First-principles data

MgAgF4 in P21/c
functional: LDA
remark: doubtful: it includes the strain energy of another functional's geometry
formation energy: -2.50 eV per atom

Cu3Te6BrCl2 in P1
functional: r2SCAN
remark: doubtful: it includes the strain energy of another functional's geometry
formation energy: -0.25 eV per atom

Li2As in P-62c
functional: r2SCAN
formation energy: -0.74 eV per atom

Sc4FeIr in C2/c
functional: r2SCAN
formation energy: -0.37 eV per atom

CaAg3Ni4O12 in Im-3
functional: r²SCAN+U
formation energy: -0.90 eV per atom

Mg2Pd2TeSeO12 in C2
functional: r²SCAN+rVV10
formation energy: -1.29 eV per atom

Mg2PtSi in P63/mmc
functional: r2SCAN
formation energy: -0.66 eV per atom

Gd6TaO12 in R-3
functional: PBEsol
formation energy: -3.43 eV per atom